Calculated properties

According to DFT-HSE06, orthorhombic Ni3Sn2 has a magnetic moment of 0.91 μB per formula unit.
At the r2SCAN+rVV10 level, Y6In3O2 in I4/mmm shows a total magnetic moment of 0.00 μB per formula unit.
At the r2SCAN+U+rVV10 level, Ti2VO6 in P42/mnm shows a magnetic moment of 0.00 μB/formula unit.
At the r2SCAN+rVV10 level, Tl6GeI10 in P-31c shows a magnetic moment of 0.00 μB per formula unit.
At the DFT-r2SCAN level, ZrPtGe2 in P4/nmm shows a total magnetic moment per formula unit of 0.00 μB.
At the r2SCAN+rVV10 level, NiNb2Se6 in P-3m1 (remark: the magnetic order is undecided) shows a total magnetic moment per formula unit of 1.49 μB.
At the DFT-r2SCAN level, FeIn2Se4 in I-42m (remark: other calculations of this phase find no net moment) shows a total magnetic moment of 4.00 μB/formula unit.
At the DFT-r2SCAN level, BeGeS2Cl2 in I-42d shows a total spin moment per formula unit of 0.00 μB.
According to DFT-r2SCAN, Hf2FeGa in P4/mmm has a total magnetic moment of 0.00 μB/formula unit.
According to DFT-r2SCAN, ZrHgCd in Pnma has a total spin moment per formula unit of 0.00 μB.
At the DFT-r2SCAN level, Ag4AsSe4Cl in I-4 shows a M_tot per f.u. of 0.00 Bohr magnetons.
According to r2SCAN+rVV10, La3Ru4I in P-6m2 has a magnetic moment per formula unit of 0.00 μB.
According to DFT-r2SCAN, Rh2FeSb in I4/mmm has a net magnetic moment of 3.59 μB per formula unit.
At the DFT-r2SCAN level, LaPt5Ge2 in I4/mmm shows a net magnetic moment of 0.00 μB/formula unit.
At the DFT-PBEsol level, MnFe2Ga3 in Cmmm shows a net moment per formula unit of 0.00 μB.
According to r2SCAN+rVV10, VPd2Al in Fm-3m (remark: not the ground state) has a magnetic moment of 2.35 μB per formula unit.